First-principles data

Compound, Space group, Method, Result
Ca2Cu3AlSi4, "P-4m2, #115", r2SCAN, 3d-projected local density of states at the Fermi level per eV per calcium atom 0.17; 3d-projected local density of states at the Fermi level per eV per copper atom 0.10; 3p-projected local density of states at the Fermi level per eV per aluminum atom 0.062; 3p-projected local density of states at the Fermi level per eV per silicon atom 0.29
PtIn2, "Fm-3m, #225", r2SCAN, 5d-projected local density of states at the Fermi level per eV per platinum atom 0.21; 5s-projected local density of states at the Fermi level per eV per indium atom 0.065; 5p-projected local density of states at the Fermi level per eV per indium atom 0.34
La2RhIrAs2O2, "P-4m2, #115", r2SCAN, 2p-projected local density of states at the Fermi level per eV per oxygen atom 0.033
La6CuSb2, "P-62m, #189", r2SCAN+rVV10, 5d-projected local density of states at the Fermi level per eV per lanthanum atom 0.86; 4f-projected local density of states at the Fermi level per eV per lanthanum atom 0.091; 3d-projected local density of states at the Fermi level per eV per copper atom 0.11; 5s-projected local density of states at the Fermi level per eV per antimony atom 0.020; 5p-projected local density of states at the Fermi level per eV per antimony atom 0.14